Computed values

When the (001) surface of ScSbS3 (space group P21/m) is calculated with the study of adsorption in HSE06 (starting from r²SCAN+rVV10's structures), the E$_{ad}$ of O using HSE06 is 2.16 eV, the E$_{ad}$ of S using HSE06 is 1.03 eV and the difference in adsorption energies (O minus S) at the HSE06 level is 1.13 eV. When the (001) surface of Ta2Ir (space group P42/mnm) is calculated with the study of adsorption in HSE06 (starting from r²SCAN's structures), the E$_{ad}$ of O using HSE06 is -2.739 eV.